DFT results

## Co2 I1 La2 (P6$_3$/mmc, No. 194)
DFT-PBE results
net magnetic moment: 0.00 μB per formula unit

## H4 Na1 O8 Si2 Y1 (P1, No. 1)
r²SCAN+rVV10 results
net magnetic moment: 0.00 μB per formula unit

## Co3 Hf2 Nb1 (P$\bar{3}$m1, No. 164)
DFT (r2SCAN) results
net magnetic moment: 3.99 μB per formula unit

## C$_{18}$H$_{38}$Cl$_4$CrO$_4$Zn$_2$ (P$\bar{1}$, No. 2)
r²SCAN+rVV10 results
net magnetic moment: 4.00 μB per formula unit

## FeCoGa2 (I4/mmm)
DFT (r2SCAN) results
net magnetic moment: 0.00 μB per formula unit

## Nb3Co2Al3 (P-62m)
DFT-PBEsol results
remark: another spin order may be lower
net magnetic moment: 1.64 μB per formula unit

## As2 Si1 (Pnma, No. 62)
r²SCAN+D4 results
net magnetic moment: 0.00 μB per formula unit

## Hf10 Sb5 V1 (I422, No. 97)
DFT-PBE results
net magnetic moment: 0.00 μB per formula unit

## I6 Li2 Te1 (P$\bar{3}$1m, No. 162)
r²SCAN+rVV10 results
net magnetic moment: 0.00 μB per formula unit

## Co1 O2 Sr1 (P3$_1$21, No. 152)
r²SCAN+U results
net magnetic moment: 0.00 μB per formula unit

## B1 Be1 Cu1 Ga2 N8 Si3 (Pc, No. 7)
hybrid DFT (HSE06) results
net magnetic moment: 0.00 μB per formula unit

## Mg1 Mo2 O5 (Cmcm, No. 63)
r²SCAN+U results
net magnetic moment: 0.00 μB per formula unit